Sb₄Se₃ (space group R3̄m, #166) / r2SCAN+rVV10 / averaged Sb self-IFC: 90 N/m / averaged Se self-IFC: 62 N/m
Cu2CdSiS4 (space group I-42m) / r²SCAN / averaged Cu self-IFC: 59 N/m / averaged Cd self-IFC: 92 N/m / averaged Si self-IFC: 279 N/m / averaged S self-IFC: 167 N/m
YAG (Y₃Al₅O₁₂) (space group Ia3̄d, #230) / r²SCAN / averaged Y self-IFC: 252 N/m / averaged Al self-IFC: 388 N/m / averaged O self-IFC: 254 N/m
KPrTe2 (space group R-3m) / r2SCAN+rVV10 / averaged K self-IFC: 30 N/m / averaged Pr self-IFC: 92 N/m / averaged Te self-IFC: 70 N/m
Cr2VS4 (space group Cm) / r²SCAN / averaged Cr self-IFC: 161 N/m / averaged V self-IFC: 154 N/m / averaged S self-IFC: 154 N/m
BaGe₃ (space group P6₃/mmc, #194) / r²SCAN / averaged Ba self-IFC: 55 N/m / averaged Ge self-IFC: 78 N/m
K2Ti(IO3)6 (space group R-3) / r²SCAN / averaged K self-IFC: 32 N/m / averaged Ti self-IFC: 311 N/m / averaged I self-IFC: 576 N/m / averaged O self-IFC: 210 N/m
Ag₂HgGeS₄ (space group I4̄2m, #121) / r²SCAN / averaged Ag self-IFC: 46 N/m / averaged Hg self-IFC: 59 N/m / averaged Ge self-IFC: 231 N/m / averaged S self-IFC: 130 N/m
half-Heusler TmPtSb / r²SCAN / averaged Tm self-IFC: 157 N/m / averaged Pt self-IFC: 119 N/m / averaged Sb self-IFC: 142 N/m
MgZnS2 (space group Cm) / r²SCAN / averaged Mg self-IFC: 118 N/m / averaged Zn self-IFC: 106 N/m / averaged S self-IFC: 140 N/m
Cs₂MnF₄ (space group I4/mmm, #139) / r2SCAN+U / averaged Cs self-IFC: 44 N/m / averaged Mn self-IFC: 152 N/m / averaged F self-IFC: 59 N/m
Sn3GeO8 (space group Immm) / r²SCAN / averaged Sn self-IFC: 442 N/m / averaged Ge self-IFC: 343 N/m / averaged O self-IFC: 252 N/m
Ba2MnZrO6 (space group Fm-3m) / r2SCAN+U / averaged Ba self-IFC: 132 N/m / averaged Mn self-IFC: 377 N/m / averaged Zr self-IFC: 320 N/m / averaged O self-IFC: 166 N/m
kieserite-type CoSeO₄·H₂O / r2SCAN+U / averaged Co self-IFC: 178 N/m / averaged H self-IFC: 251 N/m / averaged Se self-IFC: 932 N/m / averaged O self-IFC: 324 N/m
ZnNi₉O₁₀ (space group P1̄, #2) / r2SCAN+U / averaged Zn self-IFC: 146 N/m / averaged Ni self-IFC: 203 N/m / averaged O self-IFC: 169 N/m
Ti6C2N (space group P42/mnm) / r²SCAN / averaged Ti self-IFC: 222 N/m / averaged C self-IFC: 244 N/m / averaged N self-IFC: 241 N/m
CrNb₃(PO₄)₆ (space group R3, #146) / r2SCAN+U / averaged Cr self-IFC: 375 N/m / averaged Nb self-IFC: 570 N/m / averaged P self-IFC: 991 N/m / averaged O self-IFC: 363 N/m
ordered Mg₀.₂₅Zn₀.₇₅S (space group P4̄3m, #215) / r²SCAN / averaged Mg self-IFC: 125 N/m / averaged Zn self-IFC: 107 N/m / averaged S self-IFC: 149 N/m
Rb₂MgH₄ (space group Pnma, #62) / r²SCAN / averaged Rb self-IFC: 25 N/m / averaged Mg self-IFC: 139 N/m / averaged H self-IFC: 43 N/m
Ga₂TaSbO₈ (space group Cmmm, #65) / r²SCAN / averaged Ga self-IFC: 245 N/m / averaged Ta self-IFC: 467 N/m / averaged Sb self-IFC: 571 N/m / averaged O self-IFC: 245 N/m
HfV₂F₈ (space group C2/m, #12) / r2SCAN+U / averaged Hf self-IFC: 488 N/m / averaged V self-IFC: 226 N/m / averaged F self-IFC: 130 N/m
double perovskite LiLa₂IrO₆ / r²SCAN / averaged Li self-IFC: 49 N/m / averaged La self-IFC: 158 N/m / averaged Ir self-IFC: 684 N/m / averaged O self-IFC: 172 N/m
perovskite NdCrO₃ / r2SCAN+U / averaged Nd self-IFC: 207 N/m / averaged Cr self-IFC: 373 N/m / averaged O self-IFC: 198 N/m
YTaO₄ (space group P2₁/c, #14) / r²SCAN / averaged Y self-IFC: 215 N/m / averaged Ta self-IFC: 492 N/m / averaged O self-IFC: 221 N/m
K₂CdPb (space group Cmcm, #63) / r²SCAN / averaged K self-IFC: 18 N/m / averaged Cd self-IFC: 50 N/m / averaged Pb self-IFC: 59 N/m
CsHS2O7 (space group P-1) / r²SCAN / averaged Cs self-IFC: 27 N/m / averaged H self-IFC: 190 N/m / averaged S self-IFC: 1256 N/m / averaged O self-IFC: 403 N/m
ErCd (space group Pm3̄m, #221) / r²SCAN / averaged Er self-IFC: 77 N/m / averaged Cd self-IFC: 53 N/m
CsW₃Cl₉ (space group P3̄, #147) / r2SCAN+U+rVV10 / averaged Cs self-IFC: 27 N/m / averaged W self-IFC: 276 N/m / averaged Cl self-IFC: 109 N/m
Co₄SnSe₈ (space group F4̄3m, #216) / r²SCAN / averaged Co self-IFC: 202 N/m / averaged Sn self-IFC: 182 N/m / averaged Se self-IFC: 146 N/m
AgScSnSe₄ (space group Imma, #74) / r2SCAN+rVV10 / averaged Ag self-IFC: 59 N/m / averaged Sc self-IFC: 108 N/m / averaged Sn self-IFC: 124 N/m / averaged Se self-IFC: 109 N/m
Sr₅Si₂P₆ (space group Pbam, #55) / r2SCAN+rVV10 / averaged Sr self-IFC: 83 N/m / averaged Si self-IFC: 169 N/m / averaged P self-IFC: 120 N/m
Sr₂YMn₃O₈ (space group P4/mmm, #123) / r2SCAN+U / averaged Sr self-IFC: 95 N/m / averaged Y self-IFC: 174 N/m / averaged Mn self-IFC: 314 N/m / averaged O self-IFC: 144 N/m